Calculated properties

[r²SCAN] rhombohedral Ba3ZnPtO6 in R-3c: vibrational free energy (50 K) = 49 meV/atom, vibrational free energy (100 K) = 46 meV/atom, vibrational free energy (200 K) = 31 meV/atom, vibrational free energy (298 K) = 8 meV/atom, vibrational free energy (600 K) = -104 meV/atom, vibrational free energy (1000 K) = -309 meV/atom
[r²SCAN] monoclinic RbLiMoO4 in Cc: vibrational free energy (50 K) = 65 meV/atom, vibrational free energy (100 K) = 61 meV/atom, vibrational free energy (200 K) = 46 meV/atom, vibrational free energy (298 K) = 23 meV/atom, vibrational free energy (600 K) = -83 meV/atom, vibrational free energy (1000 K) = -278 meV/atom
[r²SCAN] orthorhombic BeSnAsP in I2_12_12_1: vibrational free energy (50 K) = 50 meV/atom, vibrational free energy (100 K) = 47 meV/atom, vibrational free energy (200 K) = 34 meV/atom, vibrational free energy (298 K) = 12 meV/atom, vibrational free energy (600 K) = -96 meV/atom, vibrational free energy (1000 K) = -295 meV/atom
[r²SCAN] triclinic SrCuO2(O2) in P-1: vibrational free energy (50 K) = 65 meV/atom, vibrational free energy (100 K) = 63 meV/atom, vibrational free energy (200 K) = 51 meV/atom, vibrational free energy (298 K) = 32 meV/atom, vibrational free energy (600 K) = -63 meV/atom, vibrational free energy (1000 K) = -244 meV/atom
[r²SCAN] hexagonal Ni3N in P6_322: vibrational free energy (50 K) = 53 meV/atom, vibrational free energy (100 K) = 51 meV/atom, vibrational free energy (200 K) = 39 meV/atom, vibrational free energy (298 K) = 18 meV/atom, vibrational free energy (600 K) = -84 meV/atom, vibrational free energy (1000 K) = -276 meV/atom
[r²SCAN] orthorhombic Mg2AlO2(BO3) in Pbam: vibrational free energy (50 K) = 97 meV/atom, vibrational free energy (100 K) = 96 meV/atom, vibrational free energy (200 K) = 93 meV/atom, vibrational free energy (298 K) = 84 meV/atom, vibrational free energy (600 K) = 26 meV/atom, vibrational free energy (1000 K) = -102 meV/atom
[r2SCAN+U+rVV10] monoclinic CsWCl6 in C2/c: vibrational free energy (50 K) = 28 meV/atom, vibrational free energy (100 K) = 22 meV/atom, vibrational free energy (200 K) = -2 meV/atom, vibrational free energy (298 K) = -37 meV/atom, vibrational free energy (600 K) = -188 meV/atom, vibrational free energy (1000 K) = -446 meV/atom
[r²SCAN] cubic Ba2InOsO6 in Fm-3m: vibrational free energy (50 K) = 53 meV/atom, vibrational free energy (100 K) = 51 meV/atom, vibrational free energy (200 K) = 38 meV/atom, vibrational free energy (298 K) = 16 meV/atom, vibrational free energy (600 K) = -89 meV/atom, vibrational free energy (1000 K) = -285 meV/atom
[r²SCAN] rhombohedral AuRhS2 in R-3m: vibrational free energy (50 K) = 43 meV/atom, vibrational free energy (100 K) = 39 meV/atom, vibrational free energy (200 K) = 23 meV/atom, vibrational free energy (298 K) = -3 meV/atom, vibrational free energy (600 K) = -123 meV/atom, vibrational free energy (1000 K) = -341 meV/atom
[r²SCAN] monoclinic DyTaO4 in P2/c: vibrational free energy (50 K) = 67 meV/atom, vibrational free energy (100 K) = 66 meV/atom, vibrational free energy (200 K) = 56 meV/atom, vibrational free energy (298 K) = 39 meV/atom, vibrational free energy (600 K) = -49 meV/atom, vibrational free energy (1000 K) = -220 meV/atom
[r²SCAN] HoRe2 in P63/mmc: vibrational free energy (50 K) = 23 meV/atom, vibrational free energy (100 K) = 18 meV/atom, vibrational free energy (200 K) = -5 meV/atom, vibrational free energy (298 K) = -40 meV/atom, vibrational free energy (600 K) = -192 meV/atom, vibrational free energy (1000 K) = -452 meV/atom
[r²SCAN] cubic GeSi64 in P-43m: vibrational free energy (50 K) = 60 meV/atom, vibrational free energy (100 K) = 59 meV/atom, vibrational free energy (200 K) = 50 meV/atom, vibrational free energy (298 K) = 33 meV/atom, vibrational free energy (600 K) = -55 meV/atom, vibrational free energy (1000 K) = -229 meV/atom
[r²SCAN] tetragonal Nb5Ga3 in I4/mcm: vibrational free energy (50 K) = 33 meV/atom, vibrational free energy (100 K) = 30 meV/atom, vibrational free energy (200 K) = 14 meV/atom, vibrational free energy (298 K) = -14 meV/atom, vibrational free energy (600 K) = -140 meV/atom, vibrational free energy (1000 K) = -367 meV/atom
[r²SCAN] tetragonal DyBi2O4I in P4/mmm: vibrational free energy (50 K) = 45 meV/atom, vibrational free energy (100 K) = 41 meV/atom, vibrational free energy (200 K) = 24 meV/atom, vibrational free energy (298 K) = -2 meV/atom, vibrational free energy (600 K) = -122 meV/atom, vibrational free energy (1000 K) = -339 meV/atom
[r²SCAN] Na3ScCl6 in P21/c: vibrational free energy (50 K) = 28 meV/atom, vibrational free energy (100 K) = 23 meV/atom, vibrational free energy (200 K) = 1 meV/atom, vibrational free energy (298 K) = -32 meV/atom, vibrational free energy (600 K) = -176 meV/atom, vibrational free energy (1000 K) = -426 meV/atom
[r²SCAN] SrCeO3 in Pnma: vibrational free energy (50 K) = 46 meV/atom, vibrational free energy (100 K) = 43 meV/atom, vibrational free energy (200 K) = 29 meV/atom, vibrational free energy (298 K) = 6 meV/atom, vibrational free energy (600 K) = -105 meV/atom, vibrational free energy (1000 K) = -310 meV/atom
[r²SCAN] CrN in P63/mmc: vibrational free energy (50 K) = 79 meV/atom, vibrational free energy (100 K) = 78 meV/atom, vibrational free energy (200 K) = 74 meV/atom, vibrational free energy (298 K) = 63 meV/atom, vibrational free energy (600 K) = -4 meV/atom, vibrational free energy (1000 K) = -146 meV/atom
[r2SCAN+U] orthorhombic Al4VO7 in Cmcm: vibrational free energy (50 K) = 88 meV/atom, vibrational free energy (100 K) = 87 meV/atom, vibrational free energy (200 K) = 81 meV/atom, vibrational free energy (298 K) = 70 meV/atom, vibrational free energy (600 K) = 3 meV/atom, vibrational free energy (1000 K) = -138 meV/atom
[r²SCAN] tetragonal Zn2SiO4 in I-42m: vibrational free energy (50 K) = 79 meV/atom, vibrational free energy (100 K) = 78 meV/atom, vibrational free energy (200 K) = 69 meV/atom, vibrational free energy (298 K) = 53 meV/atom, vibrational free energy (600 K) = -28 meV/atom, vibrational free energy (1000 K) = -188 meV/atom
[r²SCAN] rhombohedral CoGaV3Se8 in R3m: vibrational free energy (50 K) = 33 meV/atom, vibrational free energy (100 K) = 29 meV/atom, vibrational free energy (200 K) = 11 meV/atom, vibrational free energy (298 K) = -17 meV/atom, vibrational free energy (600 K) = -147 meV/atom, vibrational free energy (1000 K) = -379 meV/atom
[r²SCAN] valentinite (Sb2O3): vibrational free energy (50 K) = 57 meV/atom, vibrational free energy (100 K) = 53 meV/atom, vibrational free energy (200 K) = 39 meV/atom, vibrational free energy (298 K) = 16 meV/atom, vibrational free energy (600 K) = -91 meV/atom, vibrational free energy (1000 K) = -289 meV/atom
[r2SCAN+U] monoclinic HfV2O6 in C2/m: vibrational free energy (50 K) = 73 meV/atom, vibrational free energy (100 K) = 71 meV/atom, vibrational free energy (200 K) = 63 meV/atom, vibrational free energy (298 K) = 47 meV/atom, vibrational free energy (600 K) = -35 meV/atom, vibrational free energy (1000 K) = -199 meV/atom
[r2SCAN+rVV10] orthorhombic ZnBeTe2 in Pmc2_1: vibrational free energy (50 K) = 37 meV/atom, vibrational free energy (100 K) = 32 meV/atom, vibrational free energy (200 K) = 12 meV/atom, vibrational free energy (298 K) = -18 meV/atom, vibrational free energy (600 K) = -151 meV/atom, vibrational free energy (1000 K) = -386 meV/atom
[r²SCAN] MgHg2 in I4/mmm: vibrational free energy (50 K) = 14 meV/atom, vibrational free energy (100 K) = 4 meV/atom, vibrational free energy (200 K) = -32 meV/atom, vibrational free energy (298 K) = -80 meV/atom, vibrational free energy (600 K) = -270 meV/atom, vibrational free energy (1000 K) = -583 meV/atom
[r²SCAN] B2 ScIr: vibrational free energy (50 K) = 33 meV/atom, vibrational free energy (100 K) = 30 meV/atom, vibrational free energy (200 K) = 13 meV/atom, vibrational free energy (298 K) = -15 meV/atom, vibrational free energy (600 K) = -143 meV/atom, vibrational free energy (1000 K) = -372 meV/atom
[r²SCAN] chalcopyrite CdSiAs2: vibrational free energy (50 K) = 36 meV/atom, vibrational free energy (100 K) = 31 meV/atom, vibrational free energy (200 K) = 12 meV/atom, vibrational free energy (298 K) = -18 meV/atom, vibrational free energy (600 K) = -150 meV/atom, vibrational free energy (1000 K) = -384 meV/atom
[r2SCAN+rVV10] Ag2InAlTe4 in I-4: vibrational free energy (50 K) = 21 meV/atom, vibrational free energy (100 K) = 13 meV/atom, vibrational free energy (200 K) = -17 meV/atom, vibrational free energy (298 K) = -58 meV/atom, vibrational free energy (600 K) = -227 meV/atom, vibrational free energy (1000 K) = -511 meV/atom
[r²SCAN] BaPr2ZnO5 in I4/mcm: vibrational free energy (50 K) = 48 meV/atom, vibrational free energy (100 K) = 45 meV/atom, vibrational free energy (200 K) = 31 meV/atom, vibrational free energy (298 K) = 8 meV/atom, vibrational free energy (600 K) = -102 meV/atom, vibrational free energy (1000 K) = -306 meV/atom
[r²SCAN] monoclinic Ba2Bi2O5 in P2_1/c: vibrational free energy (50 K) = 41 meV/atom, vibrational free energy (100 K) = 37 meV/atom, vibrational free energy (200 K) = 18 meV/atom, vibrational free energy (298 K) = -11 meV/atom, vibrational free energy (600 K) = -139 meV/atom, vibrational free energy (1000 K) = -366 meV/atom
[r2SCAN+rVV10] TbAgTe2 in P-421m: vibrational free energy (50 K) = 15 meV/atom, vibrational free energy (100 K) = 7 meV/atom, vibrational free energy (200 K) = -26 meV/atom, vibrational free energy (298 K) = -70 meV/atom, vibrational free energy (600 K) = -251 meV/atom, vibrational free energy (1000 K) = -550 meV/atom
[r²SCAN] orthorhombic NaLi3Si6 in Pnma: vibrational free energy (50 K) = 51 meV/atom, vibrational free energy (100 K) = 49 meV/atom, vibrational free energy (200 K) = 39 meV/atom, vibrational free energy (298 K) = 20 meV/atom, vibrational free energy (600 K) = -79 meV/atom, vibrational free energy (1000 K) = -267 meV/atom
[r2SCAN+rVV10] trigonal CrTeS in P3m1: vibrational free energy (50 K) = 33 meV/atom, vibrational free energy (100 K) = 29 meV/atom, vibrational free energy (200 K) = 10 meV/atom, vibrational free energy (298 K) = -20 meV/atom, vibrational free energy (600 K) = -153 meV/atom, vibrational free energy (1000 K) = -388 meV/atom